AsGa<sub>4</sub>P<sub>2</sub>Sb (P3m1) by PET-OMat-S (machine-learned potential) -> lowest zone-center optical phonon frequency (negative if imaginary) 39.70 1/cm
CuIrRu (P4/nmm) by rSCAN (remark: doubtful: it includes the strain energy of another functional's geometry) -> E<sub>form</sub> 0.05 eV atom⁻¹
Al<sub>8</sub>Rh (I4/mmm) by r2SCAN (remark: elastically unstable) -> elastic stiffness constant C<sub>11</sub> 117 GPa, elastic stiffness constant C<sub>12</sub> 131 GPa, elastic stiffness constant C<sub>13</sub> 85.8 GPa, elastic stiffness constant C<sub>33</sub> 172 GPa, elastic stiffness constant C<sub>44</sub> 26.5 GPa, elastic stiffness constant C<sub>66</sub> 49.5 GPa
CuRh<sub>2</sub>Sr<sub>2</sub> (Immm) by r2SCAN -> compression modulus 70 GPa
Hf2ZrCo3 (Cmmm) by r²SCAN + spin-orbit coupling -> Hf orbital moment for magnetization along the c axis -0.010 Bohr magnetons
Sr3Cu2Fe2O5S2 (I4/mmm) by r2SCAN -> avg. on-site spring constant k of Sr 104 N/m, avg. on-site spring constant k of Cu 37 N/m, avg. on-site spring constant k of Fe 263 N/m, avg. on-site spring constant k of O 158 N/m, avg. on-site spring constant k of S 103 N/m
Ag<sub>3</sub>La<sub>2</sub>Pt (Pmm2) by HISS -> mean density of states in a window of roughly ±0.4 eV centred on E<sub>F</sub> 0.549 states/eV per atom
Co<sub>2</sub>Mg<sub>3</sub>O<sub>7</sub> (Cmc2<sub>1</sub>) by r²SCAN+U (remark: without LO-TO splitting) -> highest Γ-point phonon frequency 678 1/cm
RbMgTiF6 (Imma) by r²SCAN+U shifted to the HSE06 gap -> static refractive index n(0) 1.43, high-frequency dielectric constant 2.05, index of refraction at 589 nm 1.44, Δn (long-wavelength limit) 0.012, Δn(589 nm) 0.011, Abbe number 74
HLuSe (P-6m2) by r2SCAN -> CBM effective mass 0.26 m0
BiI<sub>6</sub>InNa<sub>2</sub> (R3), +1% (0001) biaxial strain by r2SCAN -> volume per atom 42.2 Å^3/atom
NiSi/InAlP<sub>2</sub>(001) by r2SCAN -> interfacial energy γ 1.11 J m-2
MgGa6Al (P4/mmm) by r2SCAN -> magnitude of e²qQ/h at the Al site 2.88 MHz, maximum aluminum nuclear quadrupole resonance (NQR) frequency 0.865 MHz
Al<sub>3</sub>HfIr<sub>2</sub>NiSc<sub>2</sub> (Amm2) by r2SCAN -> E<sub>form</sub> -0.89 eV atom⁻¹
CaCl<sub>2</sub>Fr<sub>2</sub>I<sub>2</sub> (I4/mmm) by r²SCAN+rVV10 -> hole effective mass in the ab plane 1.5 m0, m<sub>h</sub>* (∥ c) 6.7 m0
Tl2USnS4 (P2/m) by HSE06 -> computed direct gap E<sub>g</sub>^dir 1.67 eV
CuPdScZn (F-43m) by r2SCAN -> G-modulus 32.3 GPa, elastic modulus 89.1 GPa, Poisson ratio (ν) 0.38, density 7.65 g/cc, hydrostatic bulk modulus 123 GPa, universal anisotropy factor A<sub>U</sub> 1.5
Cr<sub>3</sub>GeN(110) slab (P-42<sub>1</sub>m), top layer Cr<sub>2</sub>Ge<sub>2</sub>, then Cr by r2SCAN -> WF 4.29 eV
BaRhPdIn2 (P4/nmm) by r2SCAN -> density 7.91 g/cc
Mn<sub>3</sub>PdPt<sub>12</sub> (P4/mmm) by r2SCAN -> compression modulus 232 GPa
zinc-blende AlP (F-43m), bands: hse06, direction: fastest, kelvin: 300, field: 100, length: 50 by ensemble Monte Carlo (on r²SCAN's valleys corrected by HSE06) -> μ<sub>e</sub> along the field (Monte Carlo) 780 cm²/Vs
Au<sub>3</sub>Ba<sub>2</sub>BiGa<sub>4</sub> (P-4m2) by r2SCAN -> small-sphere absorption in water over the 400–700 nm range 17 μm²/μm³, small-sphere absorption in water over the 700–1350 nm range 5.0 μm²/μm³
PSi<sub>2</sub>Zr<sub>6</sub> (P-62m) by r2SCAN -> ε′(633 nm) -6.0, imaginary part of the dielectric function at 633 nm 26
O<sub>3</sub>RbTe(112) slab (I4mm) by r2SCAN -> surface formation energy 0.38 J m-2
RbTlGe2Br6 (C2/c) by r²SCAN+rVV10 -> distance to the convex hull 36 meV atom⁻¹, cohesive energy E<sub>c</sub> 2.95 eV atom⁻¹, density 4.47 g/cc, formation energy E<sub>f</sub> calculated with spin–orbit coupling (SOC) -0.913 eV atom⁻¹
HgIn2Se2S2 (F-43m) by r²SCAN+rVV10 -> density 6.24 g/cc, decomposition energy (negative if stable) 17 meV atom⁻¹, cohesive energy E<sub>c</sub> 3.11 eV atom⁻¹
HoAgSe2 (P212121) by r2SCAN -> average net Bader charge per Ag atom 0.33 e, average net Bader charge per Ho atom 1.90 e, average net Bader charge per Se atom -1.12 e
AcClO (P4/nmm), electron carriers by HSE06 + spin-orbit coupling -> Seebeck coefficient (1e+18 cm⁻³ doping, 900 K) -551 μV K⁻¹, Seebeck coefficient (1e+19 cm⁻³ doping, 900 K) -354 μV K⁻¹, Seebeck coefficient (1e+20 cm⁻³ doping, 900 K) -170 μV K⁻¹
Br<sub>6</sub>PaPu (C2/m) by r²SCAN+rVV10 -> modulus of the Pa atomic spin moment with SO coupling 1.22 Bohr magnetons, modulus of the Pu atomic spin moment with SO coupling 5.06 Bohr magnetons, total m<sub>s</sub> (with SOC) 6.78 μB per formula unit
V5Si3N (P63/mcm) by r2SCAN -> elastic stiffness constant C<sub>11</sub> 413 GPa, elastic stiffness constant C<sub>12</sub> 131 GPa, elastic stiffness constant C<sub>13</sub> 126 GPa, elastic stiffness constant C<sub>33</sub> 352 GPa, elastic stiffness constant C<sub>44</sub> 148 GPa
Co<sub>3</sub>TaTi<sub>4</sub> (P4/mmm), under uniaxial strain of +1.6% in the [110] direction, other dimensions fixed by r2SCAN -> lowest zone-center optical phonon frequency (negative if imaginary) 66.17 1/cm
Ba2La3Ti3NbO15 (P3c1) by G0W0 with spin-orbit coupling -> computed energy gap 4.92 eV